LaYAuGa (F-43m, no. 216) / DFT (r2SCAN) / first-neighbor distance r(La–Au): 3.20 Å / first-neighbor distance r(La–Ga): 3.20 Å / first-neighbor distance r(Y–Au): 3.20 Å
ZnInGaSe4 (I-4) / r2SCAN+rVV10 / first-neighbor distance r(Ga–Se): 2.42 Å / first-neighbor distance r(Zn–Se): 2.47 Å / first-neighbor distance r(In–Se): 2.59 Å
Sr2Cu4GeSi3 (P-4m2) / DFT (r2SCAN) / first-neighbor distance r(Cu–Si): 2.42 Å / first-neighbor distance r(Cu–Ge): 2.48 Å / first-neighbor distance r(Sr–Cu): 3.19 Å
Y8Mg (Fmmm, no. 69) / DFT (r2SCAN) / minimum Y–Y interatomic distance: 3.51 Å / first-neighbor distance r(Y–Mg): 3.54 Å
Mg3Pd2Ga4 (C2/m, no. 12) / DFT (r2SCAN) / first-neighbor distance r(Pd–Ga): 2.51 Å / first-neighbor distance r(Mg–Ga): 2.80 Å
Ca2AlTaO6 (I4/m) / DFT (r2SCAN) / first-neighbor distance r(Al–O): 1.89 Å / first-neighbor distance r(Ta–O): 1.97 Å / first-neighbor distance r(Ca–O): 2.44 Å
UOBr4 (I4/m) / r2SCAN+rVV10 / first-neighbor distance r(U–O): 2.04 Å / first-neighbor distance r(U–Br): 2.63 Å
C18H18O4 (P-1, no. 2) / r2SCAN+rVV10 / first-neighbor distance r(C–H): 1.08 Å / first-neighbor distance r(C–O): 1.23 Å / minimum C–C interatomic distance: 1.37 Å
Ba3Dy2O5Cl2 (I4/mmm, no. 139) / DFT (r2SCAN) / first-neighbor distance r(Dy–O): 2.13 Å / first-neighbor distance r(Ba–O): 2.74 Å / first-neighbor distance r(Dy–Cl): 2.99 Å
La2RhPt3Sn4 (P-4m2, no. 115) / DFT (r2SCAN) / first-neighbor distance r(Pt–Sn): 2.62 Å / first-neighbor distance r(Rh–Sn): 2.65 Å / first-neighbor distance r(La–Rh): 3.49 Å
ZrTaPd4 (Cmmm, no. 65) / DFT (r2SCAN) / minimum Pd–Pd interatomic distance: 2.74 Å / first-neighbor distance r(Ta–Pd): 2.76 Å / first-neighbor distance r(Zr–Pd): 2.77 Å
V2Ni9Si (P4/mmm, no. 123) / DFT (r2SCAN) / minimum Ni–Ni interatomic distance: 2.46 Å / first-neighbor distance r(Ni–Si): 2.46 Å / first-neighbor distance r(V–Ni): 2.47 Å
tetragonal Rb2KScF6 / DFT (r2SCAN) / first-neighbor distance r(Sc–F): 2.02 Å / first-neighbor distance r(K–F): 2.55 Å / first-neighbor distance r(Rb–F): 2.87 Å
Fe4Rh3Pd2 (C2/m, no. 12) / DFT (r2SCAN) / first-neighbor distance r(Fe–Rh): 2.48 Å / minimum Fe–Fe interatomic distance: 2.50 Å / first-neighbor distance r(Fe–Pd): 2.59 Å
C6H18CoHgN4S5Sb2 (P-1, no. 2) / r2SCAN+rVV10 / first-neighbor distance r(Hg–S): 2.48 Å
LaCoRuGa2 (I-4m2, no. 119) / DFT (r2SCAN) / first-neighbor distance r(Co–Ga): 2.42 Å / first-neighbor distance r(Ru–Ga): 2.42 Å / first-neighbor distance r(La–Co): 3.25 Å
LuPd5P (P4/mmm) / DFT (r2SCAN) / first-neighbor distance r(Pd–P): 2.44 Å / first-neighbor distance r(Lu–Pd): 2.82 Å
Ga(SO4)F (P-1, no. 2) / DFT (r2SCAN) / first-neighbor distance r(S–O): 1.47 Å / first-neighbor distance r(Ga–F): 1.90 Å
beta-Nb3Br8 / r2SCAN+rVV10 / first-neighbor distance r(Nb–Br): 2.57 Å
Co3Ni7 (C2/m, no. 12) / DFT (r2SCAN) / minimum Co–Co interatomic distance: 2.39 Å / first-neighbor distance r(Co–Ni): 2.43 Å / minimum Ni–Ni interatomic distance: 2.44 Å
TiSi2 (Pnma, no. 62) / DFT (r2SCAN) / minimum Si–Si interatomic distance: 2.42 Å / first-neighbor distance r(Ti–Si): 2.60 Å
LiAtO3 (P63, no. 173) / DFT (r2SCAN) / first-neighbor distance r(At–O): 1.97 Å / first-neighbor distance r(Li–O): 2.07 Å
WGaAl4 (P6322, no. 182) / DFT (r2SCAN) / first-neighbor distance r(Ga–Al): 2.72 Å / first-neighbor distance r(W–Al): 2.72 Å / minimum Al–Al interatomic distance: 2.74 Å
Mn2RuRh (P4/mmm, no. 123) / DFT (r2SCAN) / first-neighbor distance r(Mn–Rh): 2.61 Å / first-neighbor distance r(Mn–Ru): 2.61 Å
Sc3Mg7 (C2/m, no. 12) / DFT (r2SCAN) / minimum Mg–Mg interatomic distance: 3.04 Å / first-neighbor distance r(Sc–Mg): 3.05 Å
La3SiN3Se2 (R-3) / DFT (r2SCAN) / first-neighbor distance r(Si–N): 1.73 Å / first-neighbor distance r(La–N): 2.33 Å / first-neighbor distance r(La–Se): 3.01 Å
K2SrCr2O8 (R-3m) / DFT (r2SCAN) / first-neighbor distance r(Cr–O): 1.63 Å / first-neighbor distance r(Sr–O): 2.60 Å / first-neighbor distance r(K–O): 2.64 Å
ordered Na1.5Li0.5PuSe3 (C2/m, no. 12) / r2SCAN+rVV10 / first-neighbor distance r(Pu–Se): 2.81 Å / first-neighbor distance r(Li–Se): 2.88 Å / first-neighbor distance r(Na–Se): 2.95 Å
IrP3O9 (Cc) / DFT (r2SCAN) / first-neighbor distance r(P–O): 1.49 Å / first-neighbor distance r(Ir–O): 2.02 Å
Hf2GeSb (R3m, no. 160) / DFT (r2SCAN) / first-neighbor distance r(Hf–Ge): 2.66 Å / first-neighbor distance r(Hf–Sb): 2.93 Å
Mn5(SO4)(OH)8 (P-1) / r2SCAN+U / first-neighbor distance r(H–O): 0.96 Å / first-neighbor distance r(S–O): 1.47 Å / first-neighbor distance r(Mn–O): 2.10 Å
Mg2Cu2Ga3 (C2/m, no. 12) / DFT (r2SCAN) / first-neighbor distance r(Cu–Ga): 2.43 Å / first-neighbor distance r(Mg–Cu): 2.70 Å